DFT results

## ordered Mg0.5Cd0.5SiAs2 in I-4, no. 82, silicon-site aluminum (Al_Si), 2b site (0, 0, 0.5), under growth conditions most favorable to the defect
r2SCAN with HSE06 band edges results
ΔH_f (E_F = E_VBM + E_g/2): 0.17 eV

## PrOBr in P4/nmm, no. 129, interstitial praseodymium (Pr_i)
r2SCAN+rVV10 with HSE06 band edges results
0–0 transition energy for electron capture starting from charge state +3: 2.78 eV
reorganisation energy λ for electron capture by a centre of charge +3: 0.63 eV
PL peak position for radiative electron capture by the +3 charge state: 2.15 eV
free-to-bound emission linewidth at 300 K (electron capture in charge state +3): 0.47 eV

## CaB2S4 in P21/c, no. 14
r2SCAN results
K_0: 51 GPa

## CaGaN in P4/nmm, no. 129, (1 1 0) surface, top layer CaGaN, then CaGaN
r2SCAN results
surface energy: 0.63 J m⁻²

## ordered KI0.375Br0.125Cl0.5 in R-3m, no. 166
r2SCAN+rVV10 results
energy separation ΔE to the next valence band: 0.00 eV

## LiMn2IrPt2 in P4/mmm, no. 123
r2SCAN results
crystallographic density D_x: 13.77 g/cc
energy relative to competing phases: 203 meV per atom
cohesive energy: 4.84 eV/atom
D(E_F): 0.43 per eV per atom

## Rb2ScSi4O10F in I4/m, electrons
HSE06 with spin–orbit coupling results
peak relaxation-time-normalized power factor at 300 K: 9.8 ×10¹⁰ W/(m K² s)
peak relaxation-time-normalized power factor at 600 K: 21 ×10¹⁰ W/(m K² s)
peak relaxation-time-normalized power factor at 900 K: 30 ×10¹⁰ W/(m K² s)

## YAgSn2S4 in P2/m, no. 10, [001] axis strained by +2%, remaining dimensions unchanged
r2SCAN results
remark: without LO-TO splitting
highest phonon wavenumber at q = 0 (without LO–TO splitting): 274 cm⁻¹

## CdSnO3 in P21/m, no. 11, -1.5% [010] uniaxial strain
r2SCAN results
lowest optical phonon frequency at Γ (imaginary shown as negative): 54.84 cm⁻¹
direction-averaged optical dielectric constant: 3.979
static refractive index n(0) averaged over directions: 1.995

## HfGa2-type TiAl2, biaxially strained by -0.75% in the (001) plane
PBEsol+DMFT results
maximum PM-phase persistent d-shell moment: 0.097 μ_B
highest instantaneous on-site magnetic moment of the d electrons: 1.652 μ_B
quasiparticle mass enhancement 1/Z: 1.146

## LaPtAs in P63/mmc, no. 194
r2SCAN results
E_f: -1.47 eV/atom

## YPdAl2 in Cmcm, no. 63
r2SCAN results
ε″ (interband, 3 eV): 9.0
ε″ (interband, 5 eV): 8.8